Crystal & Space group & Functional & Remark & K/μ & Compressional wave velocity [km/s] & Shear wave velocity [km/s] & Mean acoustic wave velocity [km/s] & Debye temperature [K] & Glass limit of κ$_{lat}$ [W m-1 K-1] \\
\hline
Au4 Ba5 Pd1 & P4/mmm, no. 123 & DFT (r2SCAN) & metallic, and in good metals electrons carry most of the heat & 2.59 & 2.57 & 1.30 & 1.46 & 138 & 0.29 \\